Calculated properties

At the r2SCAN+U level, KNi2F6 (Fm-3m, no. 225) shows a magnetic moment of 3.00 μB per formula unit.
According to r2SCAN+U, Ca3Fe12Ti16VO48 (R3, no. 146) (remark: the magnetic order is undecided) has a net moment per formula unit of 27.00 μB.